DFT results

[HSE06+SOC] rhombohedral ZrSrN2 in No. 166: intrinsic Seebeck coefficient at 600 K = -364 μV K⁻¹, intrinsic Seebeck coefficient at 900 K = -286 μV K⁻¹
[DFT (r2SCAN)] rhombohedral Cr8GaCu3Se16 in No. 160: formation energy from the elements = -0.75 eV atom⁻¹
[DFT (r2SCAN)] tetragonal SnPt2La2 in No. 127 (remark: metallic, and in good metals electrons carry most of the heat): K/μ = 2.86, longitudinal elastic wave velocity (v_l) = 3.57 km s⁻¹, transverse elastic wave velocity v_t = 1.74 km s⁻¹, average sound velocity = 1.96 km s⁻¹, θ_D = 200 K, minimum phonon thermal conductivity = 0.46 W/m-K
[r2SCAN+rVV10] monoclinic C2H10ClN2O2P in No. 4: mean Bader basin volume V_Bader of C = 9.9 Å³, mean Bader basin volume V_Bader of H = 3.7 Å³, mean Bader basin volume V_Bader of P = 4.1 Å³, mean Bader basin volume V_Bader of O = 16.4 Å³, mean Bader basin volume V_Bader of N = 12.6 Å³, mean Bader basin volume V_Bader of Cl = 34.1 Å³
[DFT (r2SCAN)] monoclinic Ir2Ti6N in No. 12: volume-specific absorption cross-section σ_abs/V of a small sphere in H₂O (400–700 nm) = 12 μm²/μm³, volume-specific absorption cross-section σ_abs/V of a small sphere in H₂O (700–1350 nm) = 5.0 μm²/μm³
[r2SCAN+D3(BJ)] NbTaS3Te in P3m1, on the lattice of NbVS3Te: softest optical mode frequency at q = 0 (negative if unstable) = 24.75 1/cm
[r2SCAN+rVV10] Nb(110) on BaSiN2(010): shortest interatomic distance across the interface = 3.80 angstrom, interface dipole (ID) = 2.79 eV
[r2SCAN+U+rVV10] monoclinic FeIBr5 in No. 15: net magnetization = 0.00 μB/atom
[HSE06+SOC] rhombohedral ordered Mg0.5Cd0.5S in No. 160, n-type carriers: thermopower S with 1e+18 carriers/cm³ at 900 K = -445 μV K⁻¹, thermopower S with 1e+19 carriers/cm³ at 900 K = -252 μV K⁻¹, thermopower S with 1e+20 carriers/cm³ at 900 K = -95 μV K⁻¹
[DFT (r2SCAN)] rhombohedral InRh4Sc3 in No. 166: principal component of the electric field gradient at the indium site = 1.23 ×10²¹ V/m², quadrupole asymmetry parameter for indium = 0.00, absolute value of the nuclear quadrupole coupling constant of indium = 23.0 MHz, position of the highest-frequency peak in the indium NQR spectrum = 3.84 MHz
[DFT (r2SCAN)] Mn4Al11 in P-1: K_0 = 92 GPa
[r2SCAN+rVV10 shifted to the HSE06 gap] NaLuTe2 in P-3m1: calculated excess of the optical onset over the energy gap = 1.05 eV, energy at which direct absorption first reaches 10 per micrometre = 3.10 eV, direct absorption coefficient at 589 nm = 0.00 per μm, photovoltaic efficiency limit of a 0.5 μm film from direct optical transitions = 3.2 %